Simulation summary

tetragonal Ag₂AsCuSe₄ [I-42m], temperature: 300 by Boltzmann equation in r2SCAN => mean ratio of phonon line width to phonon frequency at 300 K (DFT-BTE, r2SCAN) 9.80 %